{"formula": "BiAc2Rb3S6", "sg": "C2/m", "xc": "r²SCAN+rVV10", "hole mass (at 2° from a) [m_e]": 2.4, "hole mass (along b) [m_e]": 2.6, "hole mass (at 2° from the normal to the ab plane) [m_e]": 30}
{"formula": "SnNa5As3", "sg": "P2_1/c", "xc": "DFT-r2SCAN", "hole mass (along b) [m_e]": 0.39, "hole mass (at 13° from the normal to the bc plane) [m_e]": 1.9, "hole mass (at 13° from c) [m_e]": 3.6}
{"formula": "tin(IV) bromide", "sg": "P2_1/c", "xc": "r²SCAN+rVV10", "hole mass (at 9° from [101]) [m_e]": 3.7, "hole mass (along b) [m_e]": 6.4, "hole mass (at 8° from [10−1]) [m_e]": 9.7}
{"formula": "NaYTe2", "sg": "R-3m", "xc": "r²SCAN+rVV10", "hole mass (in the ab plane) [m_e]": 0.39, "hole mass (along c) [m_e]": 2.3}
{"formula": "HgAc2O4", "sg": "C2/m", "xc": "DFT-r2SCAN", "hole mass (along b) [m_e]": 5.2, "hole mass (at 3° from a) [m_e]": 5.7, "hole mass (at 3° from the normal to the ab plane) [m_e]": 46}
{"formula": "ordered Cd0.5Zn0.5Se", "sg": "R3m", "xc": "r²SCAN+rVV10", "hole mass (in the ab plane) [m_e]": 0.49, "hole mass (along c) [m_e]": 1.8}
{"formula": "WYO4Br", "sg": "P-1", "xc": "DFT-r2SCAN", "hole mass (along a) [m_e]": 0.40}
{"formula": "ordered Ba0.5Sr0.5CoO3", "sg": "P-6m2", "xc": "r²SCAN+U", "hole mass (in the ab plane) [m_e]": 2.4, "hole mass (along c) [m_e]": 4.2}